| Formula | Symmetry | System | Theory | ΔE_sub [eV] |
|---|---|---|---|---|
| TiNb6Ga | Amm2 | Ta substituting for Ti, 1 in 4 | PBEsol | 0.21 |
| Pd5Se4 | P2_1/c | iodine on the selenium site (site 1 of 2), site fraction 1/16 | PET-MAD-S 1.6 (machine-learned potential) | 0.59 |
| Ti3Zn3N | Fd-3m | manganese on the titanium site, site fraction 1/12 | PBEsol | 1.32 |
| VSe | Cmcm | cobalt on the vanadium site, site fraction 1/16 | HSE06 | 1.57 |